DFT results

According to DFT-r2SCAN, K₂Cd(CO₃)₂ (space group R-3m, #166) has a CV,m at 50 K of 52 J/(mol K), a CV,m at 100 K of 114 J/(mol K), a CV,m at 200 K of 163 J/(mol K), a CV,m at 298 K of 188 J/(mol K), a CV,m at 600 K of 234 J/(mol K) and a CV,m at 1000 K of 256 J/(mol K).
According to DFT-r2SCAN, RbNaO (space group P4/nmm, #129) has a CV,m at 50 K of 21.9 J/(mol K), a CV,m at 100 K of 43.8 J/(mol K), a CV,m at 200 K of 63.3 J/(mol K), a CV,m at 298 K of 69.0 J/(mol K), a CV,m at 600 K of 73.2 J/(mol K) and a CV,m at 1000 K of 74.4 J/(mol K).
At the DFT-r2SCAN level, stannite Cu2MnSnS4 (space group I-42m) shows a CV,m at 50 K of 58.4 J/(mol K), a CV,m at 100 K of 112.0 J/(mol K), a CV,m at 200 K of 165.6 J/(mol K), a CV,m at 298 K of 182.4 J/(mol K), a CV,m at 600 K of 195.2 J/(mol K) and a CV,m at 1000 K of 197.6 J/(mol K).
According to r2SCAN+U, Zn₂FeRh₃O₈ (space group R-3m, #166) has a CV,m at 50 K of 29 J/(mol K), a CV,m at 100 K of 92 J/(mol K), a CV,m at 200 K of 199 J/(mol K), a CV,m at 298 K of 260 J/(mol K), a CV,m at 600 K of 322 J/(mol K) and a CV,m at 1000 K of 339 J/(mol K).
According to DFT-r2SCAN, Ti2AlN (space group R3m) has a CV,m at 50 K of 4.8 J/(mol K), a CV,m at 100 K of 27.6 J/(mol K), a CV,m at 200 K of 62.4 J/(mol K), a CV,m at 298 K of 78.4 J/(mol K), a CV,m at 600 K of 93.6 J/(mol K) and a CV,m at 1000 K of 97.6 J/(mol K).
According to DFT-r2SCAN, BaGa₂O₄ (space group Cc, #9) has a CV,m at 50 K of 30.8 J/(mol K), a CV,m at 100 K of 65.8 J/(mol K), a CV,m at 200 K of 110.6 J/(mol K), a CV,m at 298 K of 135.8 J/(mol K), a CV,m at 600 K of 162.4 J/(mol K) and a CV,m at 1000 K of 170.1 J/(mol K).
At the r2SCAN+rVV10 level, NH₄In(C₂O₄)₂·2H₂O (space group P6₂22, #180) shows a CV,m at 50 K of 62 J/(mol K), a CV,m at 100 K of 142 J/(mol K), a CV,m at 200 K of 242 J/(mol K), a CV,m at 298 K of 305 J/(mol K), a CV,m at 600 K of 415 J/(mol K) and a CV,m at 1000 K of 487 J/(mol K).
At the DFT-r2SCAN level, YMgAlS₄ (space group Imma, #74) shows a CV,m at 50 K of 28.7 J/(mol K), a CV,m at 100 K of 81.9 J/(mol K), a CV,m at 200 K of 137.2 J/(mol K), a CV,m at 298 K of 155.4 J/(mol K), a CV,m at 600 K of 169.4 J/(mol K) and a CV,m at 1000 K of 172.9 J/(mol K).
According to r2SCAN+rVV10, HgSnS (space group P21/m) has a CV,m at 50 K of 41.7 J/(mol K), a CV,m at 100 K of 58.5 J/(mol K), a CV,m at 200 K of 69.3 J/(mol K), a CV,m at 298 K of 72.3 J/(mol K), a CV,m at 600 K of 74.1 J/(mol K) and a CV,m at 1000 K of 74.7 J/(mol K).
According to DFT-r2SCAN, HoPtSn (space group P-62m, #189) has a CV,m at 50 K of 36.3 J/(mol K), a CV,m at 100 K of 60.3 J/(mol K), a CV,m at 200 K of 70.8 J/(mol K), a CV,m at 298 K of 72.9 J/(mol K), a CV,m at 600 K of 74.4 J/(mol K) and a CV,m at 1000 K of 74.7 J/(mol K).
According to DFT-r2SCAN, half-Heusler LiAlSi has a CV,m at 50 K of 4.8 J/(mol K), a CV,m at 100 K of 23.1 J/(mol K), a CV,m at 200 K of 51.6 J/(mol K), a CV,m at 298 K of 62.7 J/(mol K), a CV,m at 600 K of 71.4 J/(mol K) and a CV,m at 1000 K of 73.5 J/(mol K).
At the DFT-r2SCAN level, Ba3AlN3 (space group P63/m) shows a CV,m at 50 K of 51.8 J/(mol K), a CV,m at 100 K of 91.7 J/(mol K), a CV,m at 200 K of 130.2 J/(mol K), a CV,m at 298 K of 148.4 J/(mol K), a CV,m at 600 K of 166.6 J/(mol K) and a CV,m at 1000 K of 171.5 J/(mol K).
According to r2SCAN+U, Ag₃FeV₂O₈ (space group C2/c, #15) has a CV,m at 50 K of 78 J/(mol K), a CV,m at 100 K of 150 J/(mol K), a CV,m at 200 K of 234 J/(mol K), a CV,m at 298 K of 276 J/(mol K), a CV,m at 600 K of 325 J/(mol K) and a CV,m at 1000 K of 340 J/(mol K).
According to DFT-r2SCAN, TiSi2-type TiGe₂ has a CV,m at 50 K of 15.9 J/(mol K), a CV,m at 100 K of 43.2 J/(mol K), a CV,m at 200 K of 63.9 J/(mol K), a CV,m at 298 K of 69.6 J/(mol K), a CV,m at 600 K of 73.5 J/(mol K) and a CV,m at 1000 K of 74.4 J/(mol K).
According to r2SCAN+U, rhombohedral CuFeO₂ has a CV,m at 50 K of 16.0 J/(mol K), a CV,m at 100 K of 35.6 J/(mol K), a CV,m at 200 K of 64.0 J/(mol K), a CV,m at 298 K of 78.8 J/(mol K), a CV,m at 600 K of 93.6 J/(mol K) and a CV,m at 1000 K of 97.2 J/(mol K). Measurements on CuFeO2 (R-3m) find a heat capacity of 19.13 cal/(mol K) (298 K).
At the DFT-r2SCAN level, NiZr6Cl15 (space group Im-3m) shows a CV,m at 50 K of 152 J/(mol K), a CV,m at 100 K of 332 J/(mol K), a CV,m at 200 K of 471 J/(mol K), a CV,m at 298 K of 510 J/(mol K), a CV,m at 600 K of 539 J/(mol K) and a CV,m at 1000 K of 546 J/(mol K).